Ba₃Sc₂O₅F₂ [I4/mmm] by DFT (r2SCAN) => root mean square atomic displacement (F, ∥ c, 298 K) 0.104 Å, r.m.s. amplitude of thermal vibration of F transverse to the c-axis at T = 298 K 0.147 Å